DFT results

crystal & space group & case & functional & remark & result \\
\hline
AgNi5Se8 & F-43m & - & r2SCAN & - & Curie temperature 257 K; mean field temperature 312 K; magnon bandwidth 367 meV \\
Ni5Sn & C2/m & - & r2SCAN & the magnetic order is undecided & largest atomic moment 0.50 μB; magnetisation 0.28 T; size of the spin polarisation at Fermi level 61 %; lead of parallel spins over the best other order 3 meV per magnetic atom \\
NiMnP$_{2}$O$_{7}$ & No. 5 & - & r²SCAN+U & - & highest mode slope 5.3 cm-1/GPa; highest mode Gruneisen parameter 0.65; least Gruneisen parameter of modes from 50 cm-1 -0.8; bulk modulus 135 GPa \\
Pd6SbTe2 & I4mm & - & r2SCAN & - & shear modulus 25.4 GPa; Young's modulus 70.4 GPa; Poisson ratio 0.38; density 9.76 g/cm³; hydrostatic bulk modulus 99.4 GPa; universal anisotropy index 0.28 \\
Ba10(PO4)6S & P-3 & (01-12) surface, ending in BaO (out of Ba3O) over O, O (out of PO3), half a plane of Ba, PO2 (out of PO3), 2 Ba (out of Ba3O) and Ba & r2SCAN & - & filled surface states above valence top 0.23 eV; empty surface states below conduction bottom 0.28 eV; tensile surface stress averaged over directions 0.2 N/m \\
Cu(NH$_{3}$)$_{2}$Br & No. 15 & - & r²SCAN+rVV10 & - & elastic constant (C11) 27.4 GPa; elastic constant (C12) 14.5 GPa; elastic constant (C13) 11.0 GPa; elastic constant (C22) 24.4 GPa; elastic constant (C23) 11.5 GPa; elastic constant (C33) 30.2 GPa \\
InAl$_{2}$Sb$_{3}$ & No. 36 & (110) surface plane & r²SCAN+rVV10 & - & surface energy 0.6 J/m2 \\
Ca$_{2}$Au$_{3}$Al$_{5}$ & No. 36 & - & r2SCAN & - & shear modulus 39.7 GPa; Young's modulus 103 GPa; Poisson ratio 0.30; density 6.96 g/cm³; hydrostatic bulk modulus 85.9 GPa; universal anisotropy index 0.39 \\
CaYNi$_{4}$P$_{4}$ & No. 123 & - & r2SCAN & - & shear modulus 86.4 GPa; Young's modulus 215 GPa; Poisson ratio 0.24; density 5.79 g/cm³; hydrostatic bulk modulus 140 GPa; universal anisotropy index 0.27 \\
ferroelectric orthorhombic HfO$_{2}$ & - & silicon-lanthanum pair (Si$_{\mathrm{Hf}}$–La$_{\mathrm{Hf}}$) & HSE06 & - & transition level above valence band (0/-1) 1.09 eV; transition level below conduction band (0/-1) 4.99 eV \\
Ca$_{3}$Mg$_{9}$Pd$_{2}$ & No. 71 & - & r2SCAN & - & nearest neighbours (Mg–Pd) 2.73 Å; nearest neighbours (Mg–Mg) 2.88 Å; nearest neighbours (Ca–Pd) 3.01 Å; nearest neighbours (Ca–Mg) 3.33 Å \\
Hg0.743Mg0.257Te & F-43m & random alloy & HSE06 & - & theoretical band gap 0.7 eV \\
beta-BeO & - & cobalt substitutional on beryllium (Co$_{\mathrm{Be}}$) & r²SCAN with HSE06 band edges & - & zero phonon line (hole capture at charge -1) 6.25 eV; relaxation energy (hole capture at charge -1) 1.16 eV; mean phonon energy (hole capture at charge -1) 103 meV; lower bound on the Huang Rhys factor (hole capture at charge -1) 11.2; classical barrier to nonradiative capture (hole capture at charge -1) 5.62 eV; emission peak if radiative (hole capture at charge -1) 5.10 eV \\
tetragonal ZrSiSe(001) grown on tetragonal Ba$_{2}$HfS$_{4}$(001) & - & - & r²SCAN+rVV10 & - & shortest distance across 3.59 Å; interface dipole 0.645 eV \\
PdTe$_{2}$ & No. 64 & - & r²SCAN+rVV10 & - & colour CIELAB (L*) 86; colour CIELAB (a*) -1; colour CIELAB (b*) 3; colour CIELAB (C*) 3 \\
MgIn$_{2}$SiN$_{4}$ & No. 121 & +2.4% biaxial strain in the (001) plane & HSE12 & - & theoretical band gap 2.7 eV \\
Mn3FeRh12 & P4/mmm & - & r2SCAN & - & mean Bader charge (Mn) 0.92 e; mean Bader charge (Fe) 0.79 e; mean Bader charge (Rh) -0.30 e \\
Fr$_{2}$K$_{2}$OBr$_{2}$ & No. 139 & - & r2SCAN & - & formation energy -1.7 eV/atom \\
AsTeSe$_{3}$ & No. 11 & - & r²SCAN + SOC & The undoped crystal's own electrons and holes change the coefficient by 10 μV/K or more up to 10²¹ per cm³ at 300 K, up to 10²¹ at 600 K and up to 10²¹ at 900 K, and the second set's often at heavier doping and lower temperature too. Those values, of which some even have their sign reversed, hang on the overlap, and on giving electrons and holes the same relaxation time. r2SCAN can close a real gap. HSE06 gives these bands no gap & undoped Seebeck coefficient (300 K) 1 μV/K; undoped Seebeck coefficient (600 K) 1 μV/K; undoped Seebeck coefficient (900 K) 2 μV/K \\
ordered CaGa$_{0.2}$Al$_{0.8}$Si & No. 187 & - & r2SCAN & metallic, and in good metals electrons carry most of the heat & bulk over shear modulus 1.42; longitudinal sound speed 6.62 km/s; transverse sound speed 3.99 km/s; mean sound speed 4.42 km/s; Debye temperature 469 K; minimum lattice thermal conductivity 1.0 W/(m K) \\
Si$_{2}$ON$_{2}$ & No. 36 & (100) surface plane, top layer a half-occupied layer of O, then Si & r2SCAN & - & outer atoms move out from slab middle (O) 0.08 Å \\
Pd$_{2}$AgZn & No. 123 & - & r2SCAN & - & plasma energy 6.6 eV; root mean square Fermi speed 1.04 ×10⁶ m/s; coupling weighted logarithmic mean phonon energy 13 meV; coupling weighted root mean square phonon energy 16 meV; lambda times mean square phonon energy 27 meV²; phonon energy below which half of lambda lies 14 meV \\
VP/6H-SiC(000$\bar{1}$) interface & - & - & r²SCAN with HSE06 band edges & this method failed its lab check & electron barrier 0.76 eV; hole barrier 2.15 eV \\
K4Ba4As3P & P-43m & - & PBEsol & doubtful & mean electronic relative permittivity 6.291; long-wavelength refractive index (mean over directions) 2.508 \\